First-principles data

Calculations on Ti2Pd8Ge in Immm with DFT (r2SCAN) yield an avg. Bader charge (Ti) of 1.57 e, an avg. Bader charge (Pd) of -0.46 e and an avg. Bader charge (Ge) of 0.52 e. Calculations on Sn<sub>3</sub>Se<sub>2</sub>Te in C2/c, No. 15 with DFT-PBEsol yield a calculated band gap of 0.00 eV.